{"formula": "Ca2Bi2O7", "sg": "C2/m", "xc": "PBEsol", "unit-cell volume [Å³]": 383.2, "number of formula units Z": 2, "volume per atom [Å³]": 17.42}